VSi2 (P6222): calculated and measured properties

Thermal expansion at 300 K: calculated: a learned potential, quasi-harmonic to first order, on a structure that the potential relaxed and DFT didn't 8.3 10⁻⁶/K | expt.: 11.2 10⁻⁶/K (C40)
Heat capacity at 300 K: calculated: a learned potential, quasi-harmonic to first order, at constant pressure, on a structure that the potential relaxed and DFT didn't 63.3 J/(K mol VSi2) | expt.: 63.45 J/(mol K) (heat capacity, 298.15 K); 15.379 cal/(mol K) (heat capacity, 298 K)